crystal & symmetry & method & remark & result \\
\hline
trigonal HfZrO$_2$ & P31m, No. 157 & r²SCAN & - & conventional cell volume 151.9 Å³; number of formula units Z 3 \\
Ga7Se10 & I-4 & r2SCAN+rVV10 & - & unit cell volume 1696 Å³; number of formula units Z 4; volume per atom 24.94 Å³ \\
AlP & P42/mnm & PBEsol & - & cell volume (8 atoms) 171.3 Å³ \\
Ba3AlO3NHF & Pnma & r2SCAN+rVV10 & - & unit cell volume (Z = 4) 632.4 Å³; volume per atom 15.81 Å³ \\
SrAgP & P63/mmc & revTPSS & - & unit cell volume 138.0 Å³; number of formula units Z 2; volume per atom 23.01 Å³ \\
tetragonal MnPd$_4$Pt$_4$ & I4/mmm, No. 139 & r²SCAN & - & cell volume V 270.4 Å³; number of formula units Z 2; volume per atom 15.02 Å³ \\
hexagonal Mo$_3$WN$_8$ & P$\bar{6}$m2, No. 187 & HSE06 & - & unit cell volume 111.4 Å³; number of formula units Z 1 \\
L21 Co$_2$NbAl & - & r2SCAN+rVV10 & - & cell volume (Z = 4) 207.5 Å³ \\
tetragonal TaTiRu$_6$ & P4/mmm, No. 123 & r²SCAN & - & unit cell volume 114.1 Å³; number of formula units Z 1 \\
tetragonal AlTaO$_4$ & P$\bar{4}$m2, No. 115 & PBE & - & volume of the conventional unit cell 60.59 Å³; number of atoms in the cell 6; volume per atom 10.10 Å³ \\
triclinic Ge$_3$Se$_4$O$_2$ & P1, No. 1 & LDA & - & unit-cell volume (Z = 1) 196.9 Å³ \\
rhombohedral Mg$_2$ZrPbO$_6$ & R3, No. 146 & AM05 & - & volume of the conventional unit cell (hexagonal axes) 360.6 Å³; number of atoms in the cell 30 \\
Sb4Se3Te3 & P-1 & PBE+D3(BJ) & doubtful: it relaxed to a cell whose proportions differ from the given one's by over 8% & volume of the unit cell 289.3 Å³; number of formula units Z 1 \\
Co4GeSi3 & R3 & PBE & - & unit cell volume (hexagonal axes) 271.8 Å³; number of atoms in the cell 24; volume per atom 11.32 Å³ \\
β-AgI & P6$_3$mc, No. 186 & PBEsol & - & unit cell volume (Z = 2) 134.0 Å³ \\
tetragonal CaRu$_4$Ge$_6$ & I$\bar{4}$2m, No. 121 & r²SCAN & - & unit cell volume 384.8 Å³; number of formula units Z 2; volume per atom 17.49 Å³ \\